{"compound": "SrAg2SiF8", "space_group": "P2/m", "method": "DFT (r2SCAN)", "modulus of elasticity in shear [GPa]": 15.0, "E-modulus [GPa]": 40.8, "ν": 0.36, "theoretical density [g cm⁻³]": 4.71, "hydrostatic bulk modulus [GPa]": 43.1, "universal anisotropy index (5G_V/GR + KV/KR − 6)": 2.1}
{"compound": "La2AlSi2", "space_group": "P4/mbm", "method": "DFT (r2SCAN)", "electric field gradient Vzz at La [×10²¹ V/m²]": 7.21, "La quadrupolar asymmetry parameter ηQ": 0.27, "La quadrupolar coupling magnitude [MHz]": 35.9, "frequency of the uppermost La NQR line [MHz]": 7.64, "electric field gradient Vzz at Al [×10²¹ V/m²]": -1.72, "Al quadrupolar asymmetry parameter ηQ": 0.00}
{"compound": "RbKTl2BrCl3", "space_group": "Pm", "method": "DFT (r2SCAN)", "E_f [eV atom⁻¹]": -1.66}
{"compound": "Ba(OH)Br", "space_group": "Pnma", "system": "(100) face, H-terminated, with Ba beneath, from the bulk band edges", "method": "DFT (r2SCAN)", "conduction band minimum below the vacuum level [eV]": 0.26}
{"compound": "Nb6VMo5", "space_group": "Immm", "method": "DFT (r2SCAN)", "N_4d(EF) of Nb in states/(eV·Nb atom)": 0.45, "N_3d(EF) of V in states/(eV·V atom)": 0.91, "N_4d(EF) of Mo in states/(eV·Mo atom)": 0.54}
{"compound": "PdAu3Zn", "space_group": "P-1", "method": "DFT (r2SCAN)", "elastic tensor component C11 [GPa]": 191, "elastic tensor component C12 [GPa]": 122, "elastic tensor component C13 [GPa]": 141, "elastic tensor component C22 [GPa]": 195, "elastic tensor component C23 [GPa]": 133, "elastic tensor component C33 [GPa]": 189}
{"compound": "SrPb2P2", "space_group": "R-3m", "method": "r²SCAN+rVV10", "E_f [eV atom⁻¹]": -0.64}
{"compound": "Cu6TaNbS8", "space_group": "P-4m2", "system": "hole carriers", "method": "r²SCAN with spin–orbit coupling", "300 K Seebeck coefficient when doped to 1e+18 carriers per cubic centimeter [uV/K]": 568, "300 K Seebeck coefficient when doped to 1e+19 carriers per cubic centimeter [uV/K]": 374, "300 K Seebeck coefficient when doped to 1e+20 carriers per cubic centimeter [uV/K]": 206, "300 K Seebeck coefficient when doped to 1e+21 carriers per cubic centimeter [uV/K]": 77}
{"compound": "Nb2AlC deposited on gallium nitride (000-1)", "method": "DFT (r2SCAN)", "areal energy density of the interface [J/m2]": -0.76}
{"compound": "Na3Tm2BiTe6", "space_group": "C2/m", "method": "r²SCAN+rVV10", "dNN(Tm–Te) [Å]": 3.05, "dNN(Bi–Te) [Å]": 3.12, "dNN(Na–Te) [Å]": 3.17}
{"compound": "BaAuZn2Ga", "space_group": "Imm2", "method": "DFT (r2SCAN)", "mean atoms-in-molecules (AIM) basin volume for Ba [Å³]": 26.0, "mean atoms-in-molecules (AIM) basin volume for Au [Å³]": 26.6, "mean atoms-in-molecules (AIM) basin volume for Zn [Å³]": 19.4, "mean atoms-in-molecules (AIM) basin volume for Ga [Å³]": 20.8}
{"compound": "GeSnO3", "space_group": "Pm-3m", "method": "HSEsol", "theoretical E_gap [eV]": 2.96}
{"compound": "Cs2PtSb2", "space_group": "Cmcm", "method": "r²SCAN and r²SCAN+rVV10", "ωLO,max [cm⁻¹]": 216}
{"compound": "Ga2Al2SbAs3", "space_group": "P3m1", "method": "DFT (r2SCAN)", "theoretical density [g cm⁻³]": 4.590, "mean nearest-neighbour distance [Å]": 2.485, "lattice parameter a [Å]": 4.086, "unit cell dimension c [Å]": 13.51, "Sb-site bond length averaged over the 4 nearest neighbours [Å]": 2.603}
{"compound": "AgMg2InS4", "space_group": "I-42m", "system": "indium vacancy defect (VIn)", "method": "r²SCAN with HSE06 band edges", "remark": "further charges may be stable", "ZPL energy for electron capture by the +1 charge state [eV]": 1.51, "classical ΔEb for nonradiative electron capture at charge +1 [eV]": 0.01}
{"compound": "SrIn2As2", "space_group": "P63/mmc", "method": "r²SCAN+rVV10", "incompressibility [GPa]": 53}